1. MoWSiGe3 in Amm2, 1 + 1 superlattice: PBEsol S-wave velocity of the polycrystalline material 3.984 km/s, Debye temperature (elastic) 536.1 K
2. Rb2K2OI2 in I4/mmm, O vacancy (VO): r2SCAN+rVV10 with HSE06 band edges (remark: further charges may be stable) (2+/+) CTL above the VBM 0.45 eV, (2+/+) CTL below the CBM 1.99 eV, (+/0) CTL above the VBM 2.15 eV, (+/0) CTL below the CBM 0.29 eV
3. Pm-3m BaZrO3(100) on P-4m2 HgCdTe2(001) [zincblende (100)]: r2SCAN+rVV10 with HSE06 band edges E_v(film) - E_v(substrate) -1.86 eV, E_c(film) - E_c(substrate) 2.39 eV
4. GeSe (100) [Pnma] covered by Sr2ZnN2 (001) [I4/mmm]: r2SCAN+rVV10 with HSE06 band edges E_v(film) - E_v(substrate) 0.62 eV, E_c(film) - E_c(substrate) 0.91 eV
5. Gd2(CO3)3 in I213: r²SCAN zz component of the Gd electric-field-gradient tensor in its principal axis system 8.40 ×10²¹ V/m², EFG asymmetry (Gd) 0.00, modulus of the gadolinium nuclear quadrupole coupling e²Qq/h 258 MHz, max. NQR freq. (Gd) 129 MHz, zz component of the C electric-field-gradient tensor in its principal axis system 2.95 ×10²¹ V/m², EFG asymmetry (C) 0.13
6. Bi2SnS4 in C2/m: r2SCAN+rVV10 shifted to the HSE06 gap index of refraction at 589 nm along a principal axis tilted 17° from a 4.00, n(589 nm) at 42° from c 4.26, index of refraction along b at a wavelength of 589 nm 4.51
7. (111)-oriented antifluorite Be2B surface in Fm-3m: r²SCAN workfunction 4.1 eV
8. Ce5Ta2O12 in C2/m: r2SCAN+U magnetic moment 0.0 Bohr magnetons per atom